{"formula": "tetragonal CrTiNbN3", "sg": "I4mm", "xc": "DFT (PBEsol)", "remark": "not the ground state", "unit cell volume (Z = 2) [Å³]": 114.4, "volume per atom [Å³]": 9.533}
{"formula": "orthorhombic Mo2IrPt5", "sg": "Amm2", "xc": "DFT (r2SCAN)", "unit cell volume [Å³]": 242.5, "number of formula units Z": 2, "volume per atom [Å³]": 15.16}
{"formula": "rhombohedral Sc4NiAu2Zn", "sg": "R-3m", "xc": "DFT (r2SCAN)", "unit cell volume (hexagonal axes, 24 atoms) [Å³]": 438.5}
{"formula": "LaRh2P2", "sg": "I4/mmm", "xc": "SCAN", "unit cell volume (Z = 2) [Å³]": 177.3}
{"formula": "monoclinic magnesium pyrovanadate", "sg": "C2/m", "xc": "DFT (PBEsol)", "unit cell volume [Å³]": 265.1, "number of formula units Z": 2}
{"formula": "tetragonal Pb4SSe2Te", "sg": "P-4m2", "xc": "MACE-MPA-0+D3(BJ) (machine-learned potential)", "remark": "doubtful: it relaxed to a cell whose proportions differ from the given one's by over 8%", "unit cell volume [Å³]": 324.9, "number of formula units Z": 1, "volume per atom [Å³]": 40.61}
{"formula": "MnAu2", "sg": "Cmcm", "xc": "r²SCAN+rVV10", "unit cell volume (Z = 4) [Å³]": 198.5}
{"formula": "NaCl-type silver monoiodide", "xc": "GFN1-xTB (tight binding)", "unit cell volume (8 atoms) [Å³]": 231.4}
{"formula": "triclinic Ru3As10P2", "sg": "P-1", "xc": "DFT (r2SCAN)", "unit cell volume [Å³]": 277.2, "number of formula units Z": 1}
{"formula": "Pt3Ga2Al4", "sg": "P-3m1", "xc": "DFT (r2SCAN)", "unit cell volume (Z = 1) [Å³]": 154.9}
{"formula": "monoclinic Sr3In2As4", "sg": "C2/m", "xc": "DFT (r2SCAN)", "unit cell volume (Z = 2) [Å³]": 546.0}
{"formula": "monoclinic LiLa2SbO6", "sg": "P2_1/c", "xc": "hybrid DFT (HSE06)", "unit cell volume [Å³]": 258.0, "number of atoms in the cell": 20}
{"formula": "tetragonal zirconium monosulfide", "sg": "P4/nmm", "xc": "DFT (PBEsol)", "unit cell volume (4 atoms) [Å³]": 69.12}
{"formula": "orthorhombic Ba3LaRuZnO8", "sg": "Amm2", "xc": "hybrid DFT (HSE06)", "unit cell volume (28 atoms) [Å³]": 425.1}
{"formula": "monoclinic Sn2Si", "sg": "P2_1/c", "xc": "DFT (r2SCAN)", "unit cell volume (Z = 24) [Å³]": 2186, "volume per atom [Å³]": 30.36}
{"formula": "hexagonal K3AgF4", "sg": "P6_3/mmc", "xc": "hybrid DFT (HSE06)", "unit cell volume (Z = 2) [Å³]": 290.5}